First-principles data

DFT (r2SCAN) gives AuCu2Y2 (P4/mbm, tetragonal) a reflectivity at 450 nm of 35 %, a reflectivity at 550 nm of 55 %, a reflectivity at 633 nm of 64 % and a reflectivity at 650 nm of 64 %.
DFT (r2SCAN) gives Ga6Ir5Ru (Immm, orthorhombic) a reflectivity at 450 nm of 44 %, a reflectivity at 550 nm of 46 %, a reflectivity at 633 nm of 47 % and a reflectivity at 650 nm of 48 %.
DFT (r2SCAN) gives Ni4TaMg (F-43m, cubic) a reflectivity at 450 nm of 63 %, a reflectivity at 550 nm of 52 %, a reflectivity at 633 nm of 58 % and a reflectivity at 650 nm of 58 %.
DFT (r2SCAN) predicts that Rh3SmB (Pm-3m, cubic) has a reflectivity at 450 nm of 61 %, a reflectivity at 550 nm of 52 %, a reflectivity at 633 nm of 54 % and a reflectivity at 650 nm of 54 %.
DFT (r2SCAN) predicts that PdIr2Ni (R-3m, rhombohedral) has a reflectivity at 450 nm of 69 %, a reflectivity at 550 nm of 73 %, a reflectivity at 633 nm of 78 % and a reflectivity at 650 nm of 78 %.
DFT (r2SCAN) gives In3Pt2PdZr3 (P-62m, hexagonal) a reflectivity at 450 nm of 48 %, a reflectivity at 550 nm of 57 %, a reflectivity at 633 nm of 57 % and a reflectivity at 650 nm of 57 %.
DFT (r2SCAN) gives Zn2AgNi (R-3m, rhombohedral) a reflectivity at 450 nm of 58 %, a reflectivity at 550 nm of 51 %, a reflectivity at 633 nm of 59 % and a reflectivity at 650 nm of 60 %.
r2SCAN+rVV10 gives GeTeSe (P2_1/m, monoclinic) a reflectivity at 450 nm of 43 %, a reflectivity at 550 nm of 46 %, a reflectivity at 633 nm of 52 % and a reflectivity at 650 nm of 52 %.